Calculated properties

Compound, Symmetry, Case, Method, Remark, Electronic heat capacity coefficient γ [mJ/(mol K²)], experiment
Mo3Rh2Co, P-6m2, at 8 GPa, PBEsol+DMFT, -, 20.274, -
tetragonal Co1 Ir1 Si1, P4/nmm, -, PBEsol+DMFT, -, 10.425, -
B19 TiAu, -, "+1.5% uniaxial strain along [010], other dimensions held", PBEsol+DMFT, -, 16.124, -
tetragonal Ba1 Nb1 O6 Pb1 Ti1, I4/mmm, -, PBEsol+DMFT, -, 8.48, -
tetragonal SrRuO₃, I4/mcm, at 1.5 GPa, PBEsol+DMFT, -, 38.185, SrRuO3 (Pnma) at ambient pressure: Sommerfeld coefficient 33 mJ/(mol K²)
cubic Mn, Pm3̄n, -, PBEsol+DMFT, -, 7.942, Mn (cubic): Sommerfeld coefficient 14 mJ/(mol K²)
monoclinic Cu1 K2 Li2 Pd1 S4, Cm, -, PBEsol+DMFT, -, 6.63, -
VMnFeGa, F-43m, +2.4% uniaxial strain along [111], PBEsol+DMFT, -, 18.532, -
Ta3Mo, Fm-3m, -, PBEsol+DMFT, -, 10.376, -
NbPt4Se8Te2, P3m1, at 1 GPa, PBEsol+DMFT, -, 16.53, -
TaFeNiAl, F-43m, on the lattice of TaFeIrAl, PBEsol+DMFT, -, 16.888, -
CoMn7, Fm-3m, -, PBEsol+DMFT, -, 52.912, -
hexagonal Hf1 Mo1 N3 Zr1, P6₃mc, -, PBEsol+DMFT, -, 9.210, -
hexagonal C3 Nb1 Si2, P6₃mc, -, PBEsol+DMFT, -, 7.068, -
tetragonal Fe1 Mn1 P2 Ta8, P422, 1 + 1 superlattice, PBEsol+DMFT, -, 43.12, -
orthorhombic Rh2 Ta1, Cmcm, -, PBEsol+DMFT, -, 5.358, -
rhombohedral Co1 Cu1 Pt2, R3m, "(112̄0) facet, 6.7 Å film", PBEsol+DMFT, -, 95.52, -
orthorhombic B4 Pt1 V3, Pmmm, -, PBEsol+DMFT, -, 20.656, -
cubic Ga4 Nb1 Zr1, F4̄3m, -, PBEsol+DMFT, -, 3.882, -
tetragonal O5 Ti4, I4/m, -2% biaxial strain in the (100) plane, PBEsol+DMFT, -, 12.825, -
tetragonal Al1 Cu3 S4, I4̄2m, -, PBEsol+DMFT, -, 15.784, -
tetragonal Al4 Cu1 Ni1 Rh6, I4/mmm, -, PBEsol+DMFT, -, 30.35, -
cubic Al2 Ni1 Pt1, Fm3̄m, on the lattice of NiCuAl2, PBEsol+DMFT, -, 3.528, -
IrRh7, Fm-3m, -, PBEsol+DMFT, -, 28.480, -
cubic Ni1 Ta1, Pm3̄m, -, PBEsol+DMFT, -, 7.322, -
B1 TiC, -, +1% uniaxial strain along [111], PBEsol+DMFT, -, 0.684, "unstrained TiC (B1 (NaCl type), Fm-3m): Sommerfeld coefficient 0.51 mJ/(mol K²)"
Hf6VSb2, P-62m, -, PBEsol+DMFT, -, 17.775, -
monoclinic As1 Cu1 Se4, C2/m, +3.6% shear strain between [100] and [010], PBEsol+DMFT, -, 7.374, -
orthorhombic Cu1 Ir1 O4, Cmmm, -, PBEsol+DMFT, "doubtful: the run may have ended in a false, metastable or unconverged electronic or spin state", 4.686, -
Ta5Co, P4/mmm, -, PBEsol+DMFT, -, 15.762, -
paramontroseite VO₂, -, -1% uniaxial strain along [001], PBEsol+DMFT, -, 27.249, -
hexagonal Fe1 Pb1, P6/mmm, -, PBEsol+DMFT, -, 90.08, -